Calculated properties

We ran r2SCAN+rVV10 on Nb2MoO8 (space group Cmcm, No. 63) and found that its rigidity modulus is 52 GPa and its Young's modulus E is 140 GPa.

When BaLa2Te3 (space group P-3m1, No. 164) is calculated with r2SCAN+rVV10, the rigidity modulus is 24 GPa and the Young's modulus E is 62 GPa.

When weberite-type Na2MgInF7 is calculated with r²SCAN, the rigidity modulus is 36.5 GPa, the Young's modulus E is 90.3 GPa, the Poisson's ratio σ is 0.24, the volumetric mass density is 3.80 g/cm3, the bulk modulus −V(∂P/∂V) is 56.9 GPa and the universal anisotropy index A^U is 0.06.

When Ag2MgAlSe4 (space group I-4, No. 82) is calculated with r2SCAN+rVV10, the rigidity modulus is 9.5 GPa, the Young's modulus E is 27.0 GPa, the Poisson's ratio σ is 0.42, the volumetric mass density is 4.81 g/cm3, the bulk modulus −V(∂P/∂V) is 55.7 GPa and the universal anisotropy index A^U is 1.6.

When AgScCr2O8·2H2O (space group P-1) is calculated with r²SCAN, the rigidity modulus is 19.8 GPa, the Young's modulus E is 52.7 GPa, the Poisson's ratio σ is 0.33, the volumetric mass density is 3.49 g/cm3, the bulk modulus −V(∂P/∂V) is 46.5 GPa and the universal anisotropy index A^U is 2.1.

When Zr5SiSb3 (space group P6_3/mcm, No. 193) is calculated with r²SCAN, the rigidity modulus is 74 GPa and the Young's modulus E is 185 GPa.

When Ag3AsS4 (silver thioarsenate) (space group Pmn2_1, No. 31) is calculated with r²SCAN, the rigidity modulus is 12.1 GPa, the Young's modulus E is 33.5 GPa, the Poisson's ratio σ is 0.38, the volumetric mass density is 4.84 g/cm3, the bulk modulus −V(∂P/∂V) is 44.9 GPa and the universal anisotropy index A^U is 0.40.

When Sc4CuC2 (space group Cmcm) is calculated with r²SCAN, the rigidity modulus is 52.7 GPa, the Young's modulus E is 136 GPa, the Poisson's ratio σ is 0.29, the volumetric mass density is 3.95 g/cm3, the bulk modulus −V(∂P/∂V) is 108 GPa and the universal anisotropy index A^U is 0.32.